Simulation summary

When B2 USb is calculated with r²SCAN+rVV10, the incompressibility is 87 GPa. As measured, it has a bulk modulus of 84 GPa (8-coordinate, high-pressure phase).

When Be₄CdZn₃S₈ (beryllium cadmium zinc sulfide) [P3m1] is calculated with PET-MAD-S 1.6 (machine-learned potential), the incompressibility is 80 GPa.

We ran r²SCAN+rVV10 on PbSnO2 [Pmmn] and found that its incompressibility is 27 GPa.

We ran r²SCAN+U on monoclinic CuO [C2/c] and found that its incompressibility is 112 GPa.

We ran r²SCAN+U on ZnCoCr4O8 [F-43m] and found that its incompressibility is 198 GPa.

We ran r2SCAN meta-GGA on the Sc-Mg-Co compound Sc₄Mg₃Co₂ [P2/m] and found that its incompressibility is 55 GPa.

When K₂Li₃FeO₄ (potassium lithium iron oxide) [P2₁/c] is calculated with r²SCAN+U, the incompressibility is 63 GPa.

When the Sc-Pd compound ScPd₅ [P-62m] is calculated with r2SCAN meta-GGA, the incompressibility is 166 GPa.